Calculated properties

| formula | symmetry | theory | optical reflectivity R at 450 nm [%] | optical reflectivity R at 550 nm [%] | optical reflectivity R at 633 nm [%] | optical reflectivity R at 650 nm [%] |
|---|---|---|---|---|---|---|
| Li2CdPb | Fm-3m | r2SCAN meta-GGA | 80 | 81 | 80 | 79 |
| NbMnPt6 | P4/mmm | r2SCAN meta-GGA | 63 | 63 | 63 | 62 |
| cadmium phosphide (CdP3) | Pmmn, #59 | r2SCAN meta-GGA | 34 | 27 | 38 | 41 |
| HfV6Ge6 | P6/mmm | r2SCAN meta-GGA | 45 | 47 | 50 | 51 |
| La3Pd4Ag2 | C2/m | r2SCAN meta-GGA | 46 | 45 | 48 | 49 |
| CrMn2Fe5 intermetallic | I4/mmm, #139 | r2SCAN meta-GGA | 50 | 54 | 59 | 60 |
| Mg5AuGa4 intermetallic | P4/mmm, #123 | r2SCAN meta-GGA | 69 | 86 | 92 | 93 |
| Sr2RhAg intermetallic | P4/mmm, #123 | r2SCAN meta-GGA | 58 | 62 | 60 | 59 |
| Mo2Ga3Al4 intermetallic | C2/m, #12 | r2SCAN meta-GGA | 52 | 49 | 47 | 47 |
| ScWTcOs | F-43m | r2SCAN meta-GGA | 65 | 61 | 58 | 58 |
| LuNi4P2 | P42/mnm | r2SCAN meta-GGA | 41 | 48 | 53 | 55 |
| La4Pd12Zn intermetallic | Im-3m, #229 | r2SCAN meta-GGA | 47 | 48 | 46 | 45 |
| Pt2InAl intermetallic | P6_3/mmc, #194 | r2SCAN meta-GGA | 52 | 52 | 57 | 57 |
| TiMnRuRh intermetallic | F-43m, #216 | r2SCAN meta-GGA | 57 | 58 | 57 | 56 |
| calcium rhodium zinc germanide (Ca2RhZn3Ge4) | P-4m2, #115 | r2SCAN meta-GGA | 53 | 51 | 55 | 57 |
| Ta3Nb2W intermetallic | P2_1/m, #11 | r2SCAN meta-GGA | 50 | 49 | 51 | 52 |